Simulation summary

According to PET-OMAD-S+D3(BJ) (machine-learned potential), AgInPCl in P3m1, no. 156 has a unit cell volume (Z = 1) of 99.50 Å³.
At the r2SCAN level, Be2CuInS4 in I-42m shows a cell volume of 281.8 Å³ and a number of atoms in the cell of 16.
At the PET-OMAD-S (machine-learned potential) level, Ir₄As₄TeSe₃ in R3, no. 146 shows a unit-cell volume (hexagonal axes, 36 atoms) of 650.8 Å³ and a volume per atom of 18.08 Å³.
At the r2SCAN level, intermetallic Sc₆Co₂Ru in Immm, no. 71 shows a unit-cell volume (36 atoms) of 675.7 Å³.
At the r2SCAN level, ZrTiN₂ (zirconium titanium nitride) in P4/mmm, no. 123 shows a volume of the conventional unit cell of 43.82 Å³ and a number of formula units Z of 1.
According to PBE, GaAl₃B₂AsP₅ in Cm, no. 8 has a cell volume V (24 atoms) of 429.2 Å³ and a volume per atom of 17.88 Å³.
According to PBEsol, intermetallic Mn₂PdZn in P4/mmm, no. 123 has a cell volume of 54.78 Å³ and a number of atoms in the cell of 4.
According to HSE06, barium sulphide (BaS) in P6₃/mmc, no. 194 has a volume of the conventional unit cell (Z = 2) of 129.3 Å³.
According to r2SCAN, Hf3ScGe4Sb4 in Amm2 has a conventional cell volume (24 atoms) of 499.9 Å³ and a volume per atom of 20.83 Å³.
At the r2SCAN+D3 level, europium(II) telluride (EuTe) in F-43m, no. 216 shows a conventional cell volume of 387.9 Å³ and a number of atoms in the cell of 8.
At the r2SCAN level, LaPtSb (lanthanum platinum antimonide) in P6₃/mmc, no. 194 shows a conventional cell volume of 153.7 Å³ and a number of formula units Z of 2.
According to r2SCAN, intermetallic TiTaCr in C2, no. 5 has a conventional cell volume (Z = 48) of 2327 Å³ and a volume per atom of 16.16 Å³.
According to r2SCAN, Ag₂TeBr₄I₂ in I4/m, no. 87 has a unit cell volume of 638.2 Å³ and a number of formula units Z of 2.
At the r2SCAN level, U₂Ge₃Si₃ in Pmmm, no. 47 shows a volume of the unit cell of 140.8 Å³, a number of formula units Z of 1 and a volume per atom of 17.60 Å³.
According to SCAN, chalcopyrite CuAlS2 in I-42d has a unit cell volume of 291.7 Å³, a number of formula units Z of 4 and a volume per atom of 18.23 Å³.
According to PBEsol, Ga4Al2Sb3N3 in Pm has a unit cell volume (Z = 1) of 224.9 Å³ and a volume per atom of 18.74 Å³.
At the SevenNet-0+D3(BJ) (machine-learned potential) level, TiO2 in C2221 shows a cell volume V (24 atoms) of 589.4 Å³ and a volume per atom of 24.56 Å³.
According to r2SCAN, CuZn2AlS4 in I-42m has a unit cell volume (Z = 2) of 303.4 Å³ and a volume per atom of 18.96 Å³.
According to PET-OMat-S (machine-learned potential), Mo₄CoGaSe₂S₆ in R3m, no. 160 has a unit cell volume (hexagonal axes) of 761.4 Å³ and a number of atoms in the cell of 42.
According to PBE, antifluorite sodium selenide has a cell volume V (Z = 4) of 327.3 Å³ and a volume per atom of 27.28 Å³.
According to PBEsol, Pb₅CdSn₂S₈ (lead cadmium tin sulfide) in Cm, no. 8 has a volume of the unit cell (Z = 2) of 780.2 Å³.
At the PBE level, AlB2-type magnesium diboride in P6/mmm, no. 191 shows a cell volume (Z = 1) of 28.79 Å³.
At the r2SCAN+U+rVV10 level, CoCl2·6H2O in C2/m shows a volume of the conventional unit cell (42 atoms) of 386.8 Å³.
At the r2SCAN+rVV10 level, TaNbGe₂As₆ in C2/m, no. 12 shows a unit cell volume (160 atoms) of 3248 Å³.
At the r2SCAN level, intermetallic UNiZn in P-62m, no. 189 shows a conventional cell volume of 152.0 Å³ and a number of formula units Z of 3.
According to r2SCAN+U, 9R-barium manganite has a conventional cell volume (hexagonal axes) of 584.1 Å³ and a number of formula units Z of 9.
According to r2SCAN, K₂Zr(AsO₄)₂ in P-3, no. 147 has a unit cell volume of 225.0 Å³, a number of formula units Z of 1 and a volume per atom of 17.31 Å³.
According to r2SCAN+rVV10, C4H10Cl4S2Te in P21 has a unit-cell volume of 599.3 Å³, a number of atoms in the cell of 42 and a volume per atom of 14.27 Å³.
According to r2SCAN, In₄SiGeS₁₀ in P1, no. 1 has a cell volume V of 448.3 Å³, a number of formula units Z of 1 and a volume per atom of 28.02 Å³.
According to PBEsol+SOC, Ni3Sb in P63/mmc has a cell volume V of 99.66 Å³ and a number of formula units Z of 2.
At the r2SCAN+rVV10 level, VMoSe₂S₂ in P-6m2, no. 187 shows a unit cell volume of 114.9 Å³ and a number of formula units Z of 1.
At the MACE-MPA-0 (machine-learned potential) level, CoCu6 in Fmmm shows a cell volume V (Z = 4) of 333.8 Å³ and a volume per atom of 11.92 Å³.